When Sr2ZnSe3 (Pnma) is calculated with r2SCAN+rVV10, the electron density of states mass is 0.61 m_e, the effective density of conduction states at 300 K is 1.2e+19 per cm³, the distance to the next conduction band is 0.00 eV, the hole mass is 1.1 m_e, the hole density of states mass is 1.3 m_e and the effective density of valence states at 300 K is 3.9e+19 per cm³.

When MgAs2S4 (C2/m) is calculated with r2SCAN+rVV10, the electron density of states mass is 0.79 m_e, the effective density of conduction states at 300 K is 1.8e+19 per cm³, the distance to the next conduction band is 1.47 eV, the hole mass is 0.73 m_e, the hole density of states mass is 1.4 m_e and the effective density of valence states at 300 K is 4.4e+19 per cm³.

We ran DFT (r2SCAN) on Li2InSbS4 (P2/m) and found that its electron density of states mass is 0.51 m_e, its effective density of conduction states at 300 K is 9.2e+18 per cm³, its distance to the next conduction band is 1.11 eV, its hole mass is 0.63 m_e, its hole density of states mass is 2.1 m_e and its effective density of valence states at 300 K is 7.7e+19 per cm³.

We ran DFT (r2SCAN) on Ba2SmOsO6 (Fm-3m) and found that its electron density of states mass is 1.4 m_e, its effective density of conduction states at 300 K is 4.3e+19 per cm³, its distance to the next conduction band of its spin is 0.63 eV, its hole mass is 2.2 m_e, its hole density of states mass is 3.3 m_e and its effective density of valence states at 300 K is 1.5e+20 per cm³.

When SrMgB12 (P4/mmm) is calculated with DFT (r2SCAN), the electron density of states mass is 0.45 m_e, the effective density of conduction states at 300 K is 7.6e+18 per cm³, the distance to the next conduction band is 1.47 eV, the hole mass is 0.32 m_e, the hole density of states mass is 1.1 m_e and the effective density of valence states at 300 K is 2.7e+19 per cm³.

When ZnTe2O5 (Pbcn) is calculated with DFT (r2SCAN), the electron density of states mass is 1.7 m_e, the effective density of conduction states at 300 K is 5.6e+19 per cm³, the distance to the next conduction band is 0.00 eV, the hole mass is 0.68 m_e, the hole density of states mass is 0.81 m_e and the effective density of valence states at 300 K is 1.8e+19 per cm³.

We ran DFT (r2SCAN) on NaCuNpSe3 (Cmcm) and found that its electron density of states mass is 9.9 m_e, its effective density of conduction states at 300 K is 7.8e+20 per cm³, its distance to the next conduction band of its spin is 0.00 eV, its hole mass is 1.6 m_e, its hole density of states mass is 4.5 m_e and its effective density of valence states at 300 K is 2.4e+20 per cm³.

We ran DFT (r2SCAN) on RbLiZnS2 (I-4m2) and found that its electron density of states mass is 0.28 m_e, its effective density of conduction states at 300 K is 3.8e+18 per cm³, its distance to the next conduction band is 1.16 eV, its hole mass is 1.9 m_e, its hole density of states mass is 6.2 m_e and its effective density of valence states at 300 K is 3.9e+20 per cm³.

When Ba2NdUO6 (C2/m) is calculated with r2SCAN+U, the electron density of states mass is 3.3 m_e, the effective density of conduction states at 300 K is 1.5e+20 per cm³, the distance to the next conduction band of its spin is 0.07 eV, the hole density of states mass is 35 m_e, the effective density of valence states at 300 K is 5.2e+21 per cm³ and the distance to the next valence band of its spin is 1.31 eV.

When TlCaInCl6 (P-31c) is calculated with r2SCAN+rVV10, the electron density of states mass is 1.2 m_e, the effective density of conduction states at 300 K is 3.4e+19 per cm³, the distance to the next conduction band is 0.18 eV, the hole mass is 1.2 m_e, the hole density of states mass is 2.5 m_e and the effective density of valence states at 300 K is 9.7e+19 per cm³.

When RbNbS3 (Cmc21) is calculated with r2SCAN+rVV10, the electron density of states mass is 1.2 m_e, the effective density of conduction states at 300 K is 3.3e+19 per cm³, the distance to the next conduction band is 0.79 eV, the hole mass is 1.6 m_e, the hole density of states mass is 1.8 m_e and the effective density of valence states at 300 K is 6e+19 per cm³.

We ran r2SCAN+rVV10 on RbDyS2 (R-3m) and found that its electron density of states mass is 1.3 m_e, its effective density of conduction states at 300 K is 3.8e+19 per cm³, its distance to the next conduction band is 2.71 eV, its hole mass is 0.86 m_e, its hole density of states mass is 1.8 m_e and its effective density of valence states at 300 K is 5.8e+19 per cm³.

We ran r2SCAN+U on CaMnO3 (Imma) and found that its electron density of states mass is 1.7 m_e, its effective density of conduction states at 300 K is 5.8e+19 per cm³, its distance to the next conduction band of its spin is 0.12 eV, its hole mass is 1.8 m_e, its hole density of states mass is 4.1 m_e and its effective density of valence states at 300 K is 2.1e+20 per cm³.

When KBaGdWO6 (F-43m) is calculated with DFT (r2SCAN), the electron density of states mass is 1.6 m_e, the effective density of conduction states at 300 K is 5.2e+19 per cm³, the distance to the next conduction band of its spin is 0.24 eV, the distance to the conduction bottom of the other spin is 0.15 eV, the hole mass is 3.1 m_e and the hole density of states mass is 9.3 m_e.

We ran r2SCAN+rVV10 on Tl2CuBr4 (P4/mmm) and found that its electron density of states mass is 13 m_e, its effective density of conduction states at 300 K is 1.2e+21 per cm³, its distance to the next conduction band of its spin is 2.16 eV, its hole mass is 0.74 m_e, its hole density of states mass is 0.72 m_e and its effective density of valence states at 300 K is 1.5e+19 per cm³.

We ran r2SCAN+rVV10 on C5H7Cl2N5 (Pnma) and found that its electron density of states mass is 2.4 m_e, its effective density of conduction states at 300 K is 9.6e+19 per cm³, its distance to the next conduction band is 0.00 eV, its hole mass is 2.2 m_e, its hole density of states mass is 4.9 m_e and its effective density of valence states at 300 K is 2.7e+20 per cm³.

When Na2ThUN4 (P2/m) is calculated with DFT (r2SCAN), the electron density of states mass is 6.2 m_e, the effective density of conduction states at 300 K is 3.9e+20 per cm³, the distance to the next conduction band is 0.26 eV, the hole mass is 1.2 m_e, the hole density of states mass is 1.8 m_e and the effective density of valence states at 300 K is 6e+19 per cm³.

When K4IrO5 (I4) is calculated with DFT (r2SCAN), the electron density of states mass is 3.4 m_e, the effective density of conduction states at 300 K is 1.6e+20 per cm³, the distance to the next conduction band of its spin is 0.14 eV, the hole mass is 27 m_e, the hole density of states mass is 20 m_e and the effective density of valence states at 300 K is 2.2e+21 per cm³.

When C16H22Cl6F2N2Sn (P-1) is calculated with r2SCAN+rVV10, the electron density of states mass is 3.6 m_e, the effective density of conduction states at 300 K is 1.7e+20 per cm³, the distance to the next conduction band is 1.36 eV, the hole mass is 10 m_e, the hole density of states mass is 9.5 m_e and the effective density of valence states at 300 K is 7.3e+20 per cm³.

We ran DFT (r2SCAN) on BaSbAsO6 (P312) and found that its electron density of states mass is 0.46 m_e, its effective density of conduction states at 300 K is 7.8e+18 per cm³, its distance to the next conduction band is 2.20 eV, its hole mass is 5.1 m_e, its hole density of states mass is 17 m_e and its effective density of valence states at 300 K is 1.7e+21 per cm³.

When Cs2K3TlBr6 (C2/m) is calculated with r2SCAN+rVV10, the electron density of states mass is 1.0 m_e, the effective density of conduction states at 300 K is 2.6e+19 per cm³, the distance to the next conduction band is 0.40 eV, the hole mass is 3.8 m_e, the hole density of states mass is 4.4 m_e and the effective density of valence states at 300 K is 2.3e+20 per cm³.

We ran DFT (r2SCAN) on Rb3Ho(BO3)2 (P-3m1) and found that its electron density of states mass is 0.56 m_e, its effective density of conduction states at 300 K is 1.1e+19 per cm³, its distance to the next conduction band is 2.10 eV, its hole mass is 2.2 m_e, its hole density of states mass is 3.9 m_e and its effective density of valence states at 300 K is 1.9e+20 per cm³.

When MgFeAlCr3O8 (P1) is calculated with r2SCAN+U, the electron density of states mass is 2.0 m_e, the effective density of conduction states at 300 K is 7e+19 per cm³, the distance to the next conduction band of its spin is 0.08 eV, the hole mass is 30 m_e, the hole density of states mass is 16 m_e and the effective density of valence states at 300 K is 1.6e+21 per cm³.

When C8H13N2O5P (Pc) is calculated with r2SCAN+rVV10, the electron density of states mass is 5.2 m_e, the effective density of conduction states at 300 K is 3e+20 per cm³, the distance to the next conduction band is 0.00 eV, the hole mass is 6.1 m_e, the hole density of states mass is 5.0 m_e and the effective density of valence states at 300 K is 2.8e+20 per cm³.

When Cs4BeBi2 (R-3m) is calculated with r2SCAN+rVV10, the electron density of states mass is 0.28 m_e, the effective density of conduction states at 300 K is 3.8e+18 per cm³, the distance to the next conduction band is 1.00 eV, the hole mass is 1.7 m_e, the hole density of states mass is 3.6 m_e and the effective density of valence states at 300 K is 1.7e+20 per cm³.

When Ba2Zn(BO3)2 (R-3m) is calculated with DFT (r2SCAN), the electron density of states mass is 0.47 m_e, the effective density of conduction states at 300 K is 8e+18 per cm³, the distance to the next conduction band is 1.11 eV, the hole mass is 1.7 m_e, the hole density of states mass is 1.9 m_e and the effective density of valence states at 300 K is 6.7e+19 per cm³.

We ran DFT (r2SCAN) on huntite-type TbAl3(BO3)4 and found that its electron density of states mass is 5.6 m_e, its effective density of conduction states at 300 K is 3.3e+20 per cm³, its distance to the next conduction band is 0.47 eV, its hole mass is 36 m_e, its hole density of states mass is 26 m_e and its effective density of valence states at 300 K is 3.3e+21 per cm³.

We ran r2SCAN+rVV10 on Al2Se3 (I41md) and found that its electron density of states mass is 0.35 m_e, its effective density of conduction states at 300 K is 5.2e+18 per cm³, its distance to the next conduction band is 0.56 eV, its hole mass is 1.0 m_e, its hole density of states mass is 2.5 m_e and its effective density of valence states at 300 K is 1e+20 per cm³.

When Rb3Co2PaO6 (C2/m) is calculated with r2SCAN+U, the electron density of states mass is 6.8 m_e, the effective density of conduction states at 300 K is 4.5e+20 per cm³, the distance to the next conduction band of its spin is 0.01 eV, the distance to the conduction bottom of the other spin is 0.07 eV, the hole mass is 3.6 m_e and the hole density of states mass is 3.4 m_e.

When Rb2HgTcCl6 (C2/m) is calculated with r2SCAN+rVV10, the electron density of states mass is 5.9 m_e, the effective density of conduction states at 300 K is 3.6e+20 per cm³, the distance to the next conduction band of its spin is 0.04 eV, the hole mass is 1.7 m_e, the hole density of states mass is 4.6 m_e and the effective density of valence states at 300 K is 2.5e+20 per cm³.

We ran r2SCAN+rVV10 on KBiCu2Cl6 (R-3) and found that its electron density of states mass is 1.1 m_e, its effective density of conduction states at 300 K is 2.8e+19 per cm³, its distance to the next conduction band is 0.62 eV, its hole mass is 19 m_e, its hole density of states mass is 25 m_e and its effective density of valence states at 300 K is 3.2e+21 per cm³.

When ZnFeGeO4 (P4122) is calculated with r2SCAN+U, the electron density of states mass is 0.34 m_e, the effective density of conduction states at 300 K is 4.9e+18 per cm³, the distance to the next conduction band of its spin is 1.63 eV, the hole mass is 37 m_e, the hole density of states mass is 24 m_e and the effective density of valence states at 300 K is 2.9e+21 per cm³.